DFT results

Pd2PtAg (R3m) | r2SCAN | magnetisation μ_0M: 0.13 T | degree of spin polarisation at the Fermi energy: -8 %
Ca8In2Ga (C2/m) | r2SCAN | magnetisation μ_0M: 0.029 T | degree of spin polarisation at the Fermi energy: 65 %
Sr2Ni3IrSn4 (P-4m2) | r2SCAN | magnetisation μ_0M: 0.028 T | degree of spin polarisation at the Fermi energy: 3 %
C20H16N14Ni (P-1) | r2SCAN+rVV10 | magnetisation μ_0M: 0.045 T